Computed values

At the DFT-r2SCAN level, the point defect V_{Mn}^{0} in φ-Mn3Al10 (Mn-rich conditions) shows an unrelaxed E_form of 1.70 eV and a change in total magnetic moment of 2.8 μ_B.